Compound; Space group; Functional; Result
Ge3SiO8; P3221; DFT (r2SCAN); "maximum Pockels coefficient r_max 0.85 pm/V; max. electro-optic FOM (n³r) 3.89 pm/V; largest electro-optic n³r normalised to the permittivity along the field 0.71 pm/V"
Mg4CdSe5; P3m1, no. 156; r2SCAN and r2SCAN+rVV10; "maximum Pockels coefficient r_max 1.08 pm/V; max. electro-optic FOM (n³r) 10.6 pm/V; largest electro-optic n³r normalised to the permittivity along the field 1.49 pm/V"
Cd2TeS; P-4m2, no. 115; r2SCAN and r2SCAN+rVV10; "maximum Pockels coefficient r_max 4.04 pm/V; max. electro-optic FOM (n³r) 69.6 pm/V; largest electro-optic n³r normalised to the permittivity along the field 6.85 pm/V"
aluminum thiophosphate (AlPS4); P-42c, no. 112; r2SCAN and r2SCAN+rVV10; "maximum Pockels coefficient r_max 2.18 pm/V; max. electro-optic FOM (n³r) 18.3 pm/V; largest electro-optic n³r normalised to the permittivity along the field 3.31 pm/V"
Cd5OS4; I-4m2, no. 119; DFT (r2SCAN); "maximum Pockels coefficient r_max 1.35 pm/V; max. electro-optic FOM (n³r) 18.3 pm/V; largest electro-optic n³r normalised to the permittivity along the field 1.83 pm/V"
LiSr4Si4N8F; P4nc, no. 104; DFT (r2SCAN); "maximum Pockels coefficient r_max 0.54 pm/V; max. electro-optic FOM (n³r) 4.61 pm/V; largest electro-optic n³r normalised to the permittivity along the field 0.32 pm/V"
Ba4OCl6; P63mc; r2SCAN and r2SCAN+rVV10; "maximum Pockels coefficient r_max 0.52 pm/V; max. electro-optic FOM (n³r) 2.69 pm/V; largest electro-optic n³r normalised to the permittivity along the field 0.34 pm/V"
Cs2Ba2(CO3)3; I2_13, no. 199; DFT (r2SCAN); "maximum Pockels coefficient r_max 0.25 pm/V; max. electro-optic FOM (n³r) 1.08 pm/V; largest electro-optic n³r normalised to the permittivity along the field 0.14 pm/V; RI 1.629"
CdZn3Se4; P-4m2, no. 115; r2SCAN and r2SCAN+rVV10; "maximum Pockels coefficient r_max 3.19 pm/V; max. electro-optic FOM (n³r) 52.3 pm/V; largest electro-optic n³r normalised to the permittivity along the field 5.46 pm/V"
Ag2GeSeS2; Cmc21; DFT (r2SCAN); "maximum Pockels coefficient r_max 5.51 pm/V; max. electro-optic FOM (n³r) 141 pm/V; largest electro-optic n³r normalised to the permittivity along the field 12.2 pm/V"
ZnBe3O4; I-42m, no. 121; DFT (r2SCAN); "maximum Pockels coefficient r_max 1.01 pm/V; max. electro-optic FOM (n³r) 5.93 pm/V; largest electro-optic n³r normalised to the permittivity along the field 0.74 pm/V"
ordered inverse spinel magnesium gallate; P4_122, no. 91; DFT (r2SCAN); "maximum Pockels coefficient r_max 0.02 pm/V; max. electro-optic FOM (n³r) 0.14 pm/V; largest electro-optic n³r normalised to the permittivity along the field 0.02 pm/V"
Zn2Al2S5; P2_1, no. 4; DFT (r2SCAN); "maximum Pockels coefficient r_max 1.29 pm/V; max. electro-optic FOM (n³r) 14.0 pm/V; largest electro-optic n³r normalised to the permittivity along the field 1.79 pm/V"
ZnGa2Te2Se2; P1, no. 1; r2SCAN and r2SCAN+rVV10; "maximum Pockels coefficient r_max 6.25 pm/V; max. electro-optic FOM (n³r) 150 pm/V; largest electro-optic n³r normalised to the permittivity along the field 13.6 pm/V"
kesterite Ag2ZnSiSe4; -; DFT (r2SCAN); "maximum Pockels coefficient r_max 3.77 pm/V; max. electro-optic FOM (n³r) 70.6 pm/V; largest electro-optic n³r normalised to the permittivity along the field 7.17 pm/V"
Ca2GeSiN4; I-4, no. 82; DFT (r2SCAN); "maximum Pockels coefficient r_max 3.39 pm/V; max. electro-optic FOM (n³r) 37.7 pm/V; largest electro-optic n³r normalised to the permittivity along the field 2.14 pm/V"
CuAuAl2Te4; I-4; r2SCAN and r2SCAN+rVV10; "maximum Pockels coefficient r_max 4.05 pm/V; max. electro-optic FOM (n³r) 116 pm/V; largest electro-optic n³r normalised to the permittivity along the field 10.2 pm/V"
Sr2Al2GeO7; P2_1, no. 4; DFT (r2SCAN); "maximum Pockels coefficient r_max 0.60 pm/V; max. electro-optic FOM (n³r) 2.96 pm/V; largest electro-optic n³r normalised to the permittivity along the field 0.38 pm/V"
indium monotelluride (InTe); R3m, no. 160; r2SCAN and r2SCAN+rVV10; "maximum Pockels coefficient r_max 3.62 pm/V; max. electro-optic FOM (n³r) 93.9 pm/V; largest electro-optic n³r normalised to the permittivity along the field 8.06 pm/V"
CaLaAl3O7; Cmm2, no. 35; DFT (r2SCAN); "maximum Pockels coefficient r_max 0.49 pm/V; max. electro-optic FOM (n³r) 2.68 pm/V; largest electro-optic n³r normalised to the permittivity along the field 0.23 pm/V"
YSiBO5; P3_1, no. 144; DFT (r2SCAN); "maximum Pockels coefficient r_max 0.76 pm/V; max. electro-optic FOM (n³r) 4.36 pm/V; largest electro-optic n³r normalised to the permittivity along the field 0.45 pm/V"
Ag2HgSiSeS3; Cm, no. 8; DFT (r2SCAN); "maximum Pockels coefficient r_max 13.4 pm/V; max. electro-optic FOM (n³r) 279 pm/V; largest electro-optic n³r normalised to the permittivity along the field 21.2 pm/V"